Computed values

Task: estimate the r2SCAN result for orthorhombic CrFe5 (Cmmm).
Answer: optical absorption per unit volume of a small spherical particle in water between 400 and 700 nm 11 μm²/μm³ and optical absorption per unit volume of a small spherical particle in water between 700 and 1350 nm 3.9 μm²/μm³

Task: estimate the r2SCAN result for orthorhombic La2Au (Cmc21).
Answer: N(EF) with SOC 0.91 per eV per atom

Task: estimate the r2SCAN result for monoclinic Zr3CoSi3 (C2/m).
Answer: log-log slope of magnetic moment versus volume 2.44 and modulus of hydrostatic compression 156 GPa

Task: estimate the r²SCAN shifted to the HSE06 gap result for monoclinic K2MgPd2O6 (C2/m).
Answer: direct absorption edge (α = 1 μm⁻¹) 3.45 eV, computed onset–gap separation (E_onset − E_gap) 0.21 eV, direct absorption edge (α = 10 μm⁻¹) 3.57 eV, direct absorption coefficient at 589 nm 0.00 per μm and limiting efficiency of a 0.5-micrometre-thick solar cell based on the direct absorption spectrum 1.4 %

Q: What does r2SCAN give for a neutral aluminum vacancy defect (Vac_Al) in alpha-aluminum(III) oxide (μ_Al at the Al-rich limit)?
A: The defect formation energy without geometry optimisation is 14.28 eV and the change in total magnetic moment is 3 μB.

Q: What does r²SCAN with HSE06 band edges give for S vacancy in Ag2Ga2Se3S (C2) (in the growth that favours it most)?
A: The E_form at the VBM (q = +2) is 0.34 eV, the E_form at the VBM (q = +1) is 1.80 eV, the E_form at the VBM (q = 0) is 1.38 eV, the E_form at the VBM (q = -1) is 2.82 eV and the E_form at the VBM (q = -2) is 4.54 eV.

Task: estimate the r2SCAN result for monoclinic Mg3Ga2O4 (P21/m).
Answer: V/N 11 Å³/atom

Q: What does r²SCAN+rVV10 with HSE06 band edges give for MgAl2Se4 (0001) covered by PbSe (111)?
A: The valence band discontinuity ΔEv (positive if higher in PbSe) is 1.42 eV and the conduction band discontinuity ΔEc (positive if higher in PbSe) is -0.227 eV.